First-principles data

[DFT-HSE06] KIF2 (space group P63/mmc): calculated band gap = 3.06 eV
[DFT-HSE06] CuGa5Te8 (space group P-42m): calculated band gap = 1.00 eV